LaPu2S6Tl3 [C2/m] by r2SCAN+rVV10 shifted to the HSE06 gap → calculated onset above band gap 0.09 eV, onset of direct absorption at 10 per μm 3.82 eV, direct absorption at 589 nm 0.00 per μm, efficiency of an ideal solar cell 0.5 μm thick by direct absorption 7.3 %
ordered Rb0.5K1.5CuP [Pm] by r2SCAN+rVV10 shifted to the HSE06 gap → calculated onset above band gap 0.36 eV, onset of direct absorption at 10 per μm 2.57 eV, direct absorption at 589 nm 0.54 per μm, efficiency of an ideal solar cell 0.5 μm thick by direct absorption 17.6 %
BrINbSe2 [P-1] by r2SCAN+rVV10 shifted to the HSE06 gap → calculated onset above band gap 0.25 eV, onset of direct absorption at 10 per μm 3.01 eV, direct absorption at 589 nm 1.2 per μm, efficiency of an ideal solar cell 0.5 μm thick by direct absorption 19.1 %
AgBr8Ga2 [C2/m] by r2SCAN+rVV10 shifted to the HSE06 gap → calculated onset above band gap 0.01 eV, onset of direct absorption at 10 per μm 1.21 eV, direct absorption at 589 nm 20 per μm, efficiency of an ideal solar cell 0.5 μm thick by direct absorption 31.2 %
BeGa2Te4 [I-4] by r2SCAN shifted to the HSE06 gap with spin–orbit coupling → calculated onset above band gap 0.88 eV, onset of direct absorption at 10 per μm 2.49 eV, direct absorption at 589 nm 0.68 per μm, efficiency of an ideal solar cell 0.5 μm thick by direct absorption 13.9 %
BiPPbSr2 [P21/m] by r2SCAN shifted to the HSE06 gap with spin–orbit coupling → calculated onset above band gap 0.17 eV, onset of direct absorption at 10 per μm 0.86 eV, direct absorption at 589 nm 37 per μm, efficiency of an ideal solar cell 0.5 μm thick by direct absorption 4.0 %
Ag2F5Rh [Cmcm] by r2SCAN shifted to the HSE06 gap → calculated onset above band gap 0.26 eV, onset of direct absorption at 10 per μm 3.07 eV, direct absorption at 589 nm 0.00 per μm, efficiency of an ideal solar cell 0.5 μm thick by direct absorption 7.1 %
Bi2FrMg4Sb [P4/mmm] by r2SCAN+rVV10 shifted to the HSE06 gap → calculated onset above band gap 0.33 eV, onset of direct absorption at 10 per μm 2.57 eV, direct absorption at 589 nm 3.7 per μm, efficiency of an ideal solar cell 0.5 μm thick by direct absorption 27.2 %
I4SnTl2 [Cmmm] by r2SCAN shifted to the HSE06 gap with spin–orbit coupling → calculated onset above band gap 0.42 eV, onset of direct absorption at 10 per μm 3.02 eV, direct absorption at 589 nm 0.00 per μm, efficiency of an ideal solar cell 0.5 μm thick by direct absorption 11.5 %
Ag5Br8Cr [Cmmm] by r2SCAN+U+rVV10 shifted to the HSE06 gap → calculated onset above band gap 0.27 eV, onset of direct absorption at 10 per μm 2.63 eV, direct absorption at 589 nm 1.5 per μm, efficiency of an ideal solar cell 0.5 μm thick by direct absorption 18.8 %
As2TeZr [Pm] by r2SCAN+rVV10 shifted to the HSE06 gap → calculated onset above band gap 0.51 eV, onset of direct absorption at 10 per μm 1.00 eV, direct absorption at 589 nm 50 per μm, efficiency of an ideal solar cell 0.5 μm thick by direct absorption 1.8 %
C12H14BiBr5N2 [P21] by r2SCAN shifted to the HSE06 gap with spin–orbit coupling → calculated onset above band gap 0.01 eV, onset of direct absorption at 10 per μm 2.11 eV, efficiency of an ideal solar cell 0.5 μm thick by direct absorption 20.4 %